Calculated properties

r2SCAN+rVV10 run on C12H10Cl2N2Zn (P-1) finished: cell volume = 581.0 Å³, number of formula units Z = 2
r²SCAN run on SrRh2Si2 (I4/mmm) finished: cell volume (10 atoms) = 179.8 Å³
MACE-MPA-0 (machine-learned potential) run on tetragonal FeCd2Ag (P4/mmm) finished: cell volume = 71.55 Å³, number of atoms in the cell = 4
HSE12+SOC run on trigonal Ta3Nb3CN2 (P3m1) finished: cell volume (Z = 1) = 121.2 Å³
r²SCAN run on tetragonal LiBiS2 (I4_1/amd) finished: cell volume = 345.9 Å³, number of formula units Z = 4
LDA run on rhombohedral Mg2SSe (R3m) finished: cell volume (hexagonal axes, 12 atoms) = 289.4 Å³
r²SCAN run on LaOI (P4/nmm) finished: cell volume (6 atoms) = 165.7 Å³
r²SCAN run on orthorhombic BaNiNp2S4 (Cmcm) finished: cell volume (Z = 4) = 744.6 Å³
r²SCAN run on tetragonal Ru2MnSi (P4/mmm) finished: cell volume = 50.88 Å³, number of formula units Z = 1
r²SCAN run on tetragonal FeRh3 (I4/mmm) finished: cell volume (16 atoms) = 216.0 Å³
optB86b-vdW run on tetragonal AuAlTe2 (I-42d) finished: cell volume (16 atoms) = 483.1 Å³, volume per atom = 30.20 Å³
PET-MAD-S 1.6 (machine-learned potential) run on trigonal magnesium germanium nitride (P3m1) finished: cell volume = 47.81 Å³, number of atoms in the cell = 4
r2SCAN+rVV10 run on rhombohedral InGeTe (R-3m) finished: cell volume (hexagonal axes) = 559.8 Å³, number of atoms in the cell = 18, volume per atom = 31.10 Å³
r²SCAN run on orthorhombic Ni2Pt (Pnma) finished: cell volume (12 atoms) = 150.0 Å³
r²SCAN run on orthorhombic Ca3IrN3 (Cmcm) finished: cell volume = 435.1 Å³, number of atoms in the cell = 28
r²SCAN run on rhombohedral La2MgSiO6 (R-3) finished: cell volume (hexagonal axes) = 331.5 Å³, number of atoms in the cell = 30